First-principles data

With HSE06 hybrid DFT, we obtain for potassium aluminium hydride [I4₁/a] a theoretical electronic band gap of 5.85 eV.
Calculations on Li4In2Al2Se3S5 [P1] (+1% biaxial strain in the (100) plane, other dimensions held) with HSE06 hybrid DFT yield a theoretical electronic band gap of 3.57 eV.
With HSE06 with spin–orbit coupling, we obtain for holes in BiTeCl [P63mc] a largest ratio of power factor to scattering time at 300 K with a thermopower of at least 100 μV/K in magnitude of 2.3 ×10¹⁰ W/(m K² s), a largest ratio of power factor to scattering time at 600 K with a thermopower of at least 100 μV/K in magnitude of 6.4 ×10¹⁰ W/(m K² s) and a largest ratio of power factor to scattering time at 900 K with a thermopower of at least 100 μV/K in magnitude of 18 ×10¹⁰ W/(m K² s).
With r²SCAN+D3(BJ), we obtain for Ag₂ZnSiSSe₃ [Cm] (-1.6% biaxial strain in the (100) plane) a V/N of 22.4 A^3/atom.
Calculations on Ag₄In₃Sn₂ [C2/m] with r2SCAN meta-GGA yield a ρλ figure of merit along the worst transport axis of 16.7 ×10⁻¹⁶ Ω m².
Calculations on orthorhombic cobalt sulfarsenide (010) covered by cubic ZrRu(111) with r²SCAN+rVV10 yield a minimum interfacial distance of 2.22 Å and a dipole potential step across the interface of -1.09 eV.
Calculations on Nb₂Cr₄Al₃C₃ [C2/c] with r2SCAN meta-GGA yield an electronic density of states at the Fermi level N(EF) of 0.30 per eV per atom.
With r²SCAN+rVV10, we obtain for Ag₃TiTe₄ [Cmmm] a ΔEf of -0.25 eV per atom.
Calculations on thallous thiocarbonate [C2/c] with r²SCAN+rVV10 yield a ΔEf of -0.13 eV per atom. Measurements on Tl2CS3 (phase not stated) find a formation enthalpy of -87.9 kJ/mol (298 K).
With r2SCAN meta-GGA, we obtain for Sc3ZrAs4 [P4/mmm] a crystal density of 5.35 g/cc, a decomposition energy ΔEd (compound minus competing phases) of 6 meV atom⁻¹, a cohesion energy of 5.19 eV per atom and a N(EF) of 0.25 per eV per atom.
Calculations on Se on Cl's site in LiNb6Cl19 [Pmma] (site 4j at 0.15 0.5 0.93) with r²SCAN+rVV10 with HSE06 band edges yield an emission bandwidth at 300 K for hole capture by a center of charge -1 of 0.29 eV.
With r²SCAN+rVV10, we obtain for BaBiBSe₄ [C2/m] a number of electrons in occupied 4p states per Se atom of 4.6 and a band center ε_4p − E_VBM of occupied Se states of -2.12 eV.
With r2SCAN meta-GGA, we obtain for Rb₂LiNd(BO₃)₂ [Pbcm] a number of electrons in occupied 4p states per Rb atom of 5.9, a band center ε_4p − E_VBM of occupied Rb states of -9.35 eV, a number of electrons in occupied 5d states per Nd atom of 1.2, a band center ε_5d − E_VBM of occupied Nd states of -2.39 eV, a number of electrons in occupied 2p states per B atom of 1.1 and a band center ε_2p − E_VBM of occupied B states of -3.69 eV.
Calculations on the (110) surface of Fe2NiGa [F-43m] (4.0 Å film) with PBEsol+DMFT yield a max. long-lived d moment (PM state) of 2.549 Bohr magnetons and a max. d-shell μ_inst of 2.757 Bohr magnetons.
Calculations on NbWSSe₃ [P3m1] (at 2 GPa) with r²SCAN+D3(BJ) (remark: without LO-TO splitting) yield a highest Γ-point phonon frequency of 410 1/cm.
With r2SCAN meta-GGA, we obtain for Rb₂B₁₀O₁₄(OH)₄·H₂O [P-1] an E(VB) − E(VB−1) of 0.00 eV.
Calculations on Ti₅TaC₆ [C2/m] with r2SCAN meta-GGA yield an unscreened free-carrier plasma energy ħω_p of 4.76 eV, a lowest principal unscreened plasma frequency of 4.70 eV, a lowest plasmon frequency of 11.57 eV, an absorptance averaged over the solar spectrum in the opaque limit of 52 %, a visible light transmittance of a 10 nm film of 26 % and a spectral width of the hyperbolic regime of 0.00 eV.
Calculations on Ca₃Mg₇Ag₄ [C2/m] with r2SCAN meta-GGA yield an ε2 at 3 eV excluding the intraband (Drude) term of 3.3 and an ε2 at 5 eV excluding the intraband (Drude) term of 2.5.
With MACE-MPA-0 (machine-learned potential), we obtain for a sheet of As2Se3 (+1.2% biaxial strain in its plane) a lowest zone-centre optic mode frequency (negative when imaginary) of 33.66 1/cm.
Calculations on WPt2Au [P4/mmm] with r2SCAN meta-GGA yield a wavelength of the dip in R(λ) of 520 nm and a R at the reflectance dip of 56 %.
With r²SCAN+rVV10, we obtain for RaIrCl₆ [C2/c] a theoretical smallest valence-to-conduction band separation at the same k-point of 0.24 eV.
With r²SCAN+rVV10, we obtain for Rb₃Bi₂ScSe₆ [C2/m] a m*_DOS (electrons) of 0.86 m_e, a Nc at 300 K of 2e+19 cm⁻³, an E_CB2 − E_CB1 of 0.61 eV, a hole mass of 0.73 m_e, a density of states effective mass of holes of 4.0 m_e and an effective density of states for holes at T = 300 K of 2e+20 cm⁻³.
Calculations on zinc orthogermanate [R-3] with r2SCAN meta-GGA yield a number of electrons in occupied 3d states per Zn atom of 9.9, a band center ε_3d − E_VBM of occupied Zn states of -3.89 eV, a number of electrons in occupied 4s states per Ge atom of 0.5, a band center ε_4s − E_VBM of occupied Ge states of -7.31 eV, a number of electrons in occupied 4p states per Ge atom of 1.0 and a band center ε_4p − E_VBM of occupied Ge states of -4.11 eV.
Calculations on barium tungsten oxide [P2₁/m] with r2SCAN meta-GGA yield a C11 of 71.1 GPa, a C12 of 87.5 GPa, a C13 of 17.9 GPa, a C22 of 198 GPa, a C23 of 34.8 GPa and a C33 of 93.9 GPa.
With r2SCAN meta-GGA, we obtain for hexagonal tungsten monocarbide a maximum phonon wavenumber of 756 1/cm, an average phonon frequency of 425 1/cm, a Debye temperature from the mean lattice vibrational frequency of 814 K, a largest phonon DOS gap of 248 1/cm, a zero-point vibrational energy (ZPVE) of 79.0 meV atom⁻¹ and a gravimetric heat capacity at constant volume (298 K) of 0.177 J g⁻¹ K⁻¹. In experiments on WC (P-6m2), the Debye temperature is 493 K (calorimetric).
Calculations on LaSbO₃ [P2₁/m] with r²SCAN+rVV10 yield a formation energy relative to the convex hull of 73 meV atom⁻¹, a cohesion energy of 5.74 eV per atom, a crystal density of 6.58 g/cc and an energy of formation including the spin-orbit interaction of -2.622 eV per atom.
With r2SCAN meta-GGA, we obtain for Ta₆W₅Ga [Immm] an electronic density of states at the Fermi level N(EF) of 0.61 per eV per atom.
With r2SCAN meta-GGA, we obtain for SrCuAl₃ [I4mm] an electric field gradient Vzz at Sr of 3.12 ×10²¹ V/m², an asymmetry parameter η of the Sr EFG tensor of 0.00, a magnitude of e²qQ/h at the Sr site of 23.0 MHz, a highest pure quadrupole resonance frequency of strontium of 3.83 MHz, an electric field gradient Vzz at Cu of -0.73 ×10²¹ V/m² and an asymmetry parameter η of the Cu EFG tensor of 0.00.
With r2SCAN meta-GGA, we obtain for Ta₅Cr₂ [C2/m] an electronic DOS in a window of about ±0.2 eV centered on the Fermi energy of 0.917 states/eV per atom, a Voigt–Reuss–Hill shear modulus of 63.79 GPa, a Young's modulus (Voigt–Reuss–Hill average) of 174.1 GPa, a VRH Poisson's ratio of 0.365, a vL (polycrystal) of 4.503 km/s and a vt (polycrystal) of 2.077 km/s.
With r2SCAN meta-GGA, we obtain for rutile ruthenium oxide a Ru root mean square displacement (1D RMSD) at 298 K of 0.048 Å and an O root mean square displacement (1D RMSD) at 298 K of 0.065 Å.
With r²SCAN+U, we obtain for Y₂FeCrO₆ [P2₁/c] an average phonon frequency of the Y atoms of 182 1/cm, an average phonon frequency of the Fe atoms of 256 1/cm, an average phonon frequency of the Cr atoms of 322 1/cm and an average phonon frequency of the O atoms of 429 1/cm.
With RPBE, we obtain for Mn5Al [Cmmm] (compare: mixture) a volume calculated with the RPBE functional of 12.68 A^3/atom, an energy of formation E_f at the RPBE level of -0.077 eV per atom and a RPBE max. site moment of 2.55 Bohr magnetons.